DFT results

| Crystal | Space group | expt. | Method | Result |
|---|---|---|---|---|
| AgTi2 | I4/mmm, #139 | - | PBE | density of states within about 0.2 eV of the Fermi level 0.762 states/eV per atom; mean Fermi velocity 3.140 10⁵ m/s |
| fcc calcium | - | shear modulus = 7.4 GPa (fcc), Young's modulus = 19.6 GPa (α (fcc)), C11 = 27 GPa, C12 = 18 GPa | PBEsol | density of states within about 0.2 eV of the Fermi level 1.291 states/eV per atom; mean Fermi velocity 3.661 10⁵ m/s; shear modulus (Hill average) 8.06 GPa; Young's modulus (Hill average) 21.04 GPa; elastic constant C11 22.80 GPa; elastic constant C12 15.60 GPa |
| TiVSi4 | F222 | - | PBEsol | density of states within about 0.2 eV of the Fermi level 0.326 states/eV per atom |
| AuAg2Sn | P3m1 | - | r²SCAN | density of states within about 0.2 eV of the Fermi level 0.270 states/eV per atom; Drude plasma energy (mean over directions) 8.247 eV; Drude plasma energy (in the basal plane) 8.671 eV; Drude plasma energy (along c) 7.327 eV; resistivity times mean free path, ρλ (mean over directions) 9.748 10⁻¹⁶ Ω m²; resistivity times mean free path, ρλ (in the basal plane) 8.654 10⁻¹⁶ Ω m² |